trigonal Au₆GeBi₂ (P-3m1) by PET-OMAD-S (machine-learned potential) => average volume per atom 20.0 Å3/atom
tetragonal Sn₄Pd₁₅Ta (P4/mmm) by r²SCAN => average volume per atom 15.9 Å3/atom
tetragonal AlNiSrSi₂ (I-4m2) by r²SCAN => average volume per atom 17.6 Å3/atom
orthorhombic GaHg₃Sr₂Ba₂ (Pmm2), 1/1 SL by r²SCAN+D3(BJ)-ATM => average volume per atom 34.3 Å3/atom